[r²SCAN] Y3Pt4Zn4 (Immm): energy above the convex hull = 10 meV per atom, cohesive energy = 4.69 eV atom⁻¹, N(EF) = 0.45 per eV per atom, γ_bare = 11.8 mJ/(mol K²), ρ_calc = 10.5 g/cm3, energy of formation including the spin-orbit interaction = -0.947 eV atom⁻¹
[r²SCAN] Mn8Si2B3 (Pmmn): energy above the convex hull = 65 meV per atom, cohesive energy = 4.45 eV atom⁻¹, N(EF) = 0.37 per eV per atom, γ_bare = 11.4 mJ/(mol K²), ρ_calc = 6.23 g/cm3
[r²SCAN] ZrNb2Co (P21/m): energy above the convex hull = 144 meV per atom, cohesive energy = 5.83 eV atom⁻¹, N(EF) = 1.00 per eV per atom, γ_bare = 9.44 mJ/(mol K²), ρ_calc = 7.99 g/cm3
[r²SCAN] GdRh2B2C (I4/mmm): energy above the convex hull = 0.0 meV per atom, cohesive energy = 6.47 eV atom⁻¹, N(EF) = 0.33 per eV per atom, γ_bare = 4.68 mJ/(mol K²), ρ_calc = 8.88 g/cm3
[r²SCAN] YScIn2 (Pmmm): energy above the convex hull = 15 meV per atom, cohesive energy = 3.81 eV atom⁻¹, N(EF) = 0.55 per eV per atom, γ_bare = 5.20 mJ/(mol K²), ρ_calc = 6.20 g/cm3
[r²SCAN] Mg2MnRh9 (P4/mmm): energy above the convex hull = 53 meV per atom, cohesive energy = 4.84 eV atom⁻¹, N(EF) = 0.99 per eV per atom, γ_bare = 28.0 mJ/(mol K²), ρ_calc = 10.14 g/cm3
[r²SCAN+rVV10] HgGeTe (P3m1): energy above the convex hull = 131 meV per atom, cohesive energy = 2.41 eV atom⁻¹, N(EF) = 0.21 per eV per atom, γ_bare = 1.53 mJ/(mol K²), ρ_calc = 8.21 g/cm3, energy of formation including the spin-orbit interaction = 0.031 eV atom⁻¹
[r²SCAN] TlNiMnSe3 (P21/m): energy above the convex hull = 65 meV per atom, cohesive energy = 3.45 eV atom⁻¹, N(EF) = 0.44 per eV per atom, γ_bare = 6.30 mJ/(mol K²), ρ_calc = 6.59 g/cm3, energy of formation including the spin-orbit interaction = -0.503 eV atom⁻¹